Calculated properties

Task: estimate the RPBE result for the (01-12) face of PtB in R-3m.
Answer: adsorption energy of OH by RPBE -0.87 eV, adsorption energy of OOH by RPBE 2.60 eV and adsorption energy of OH less that of OOH by RPBE -3.47 eV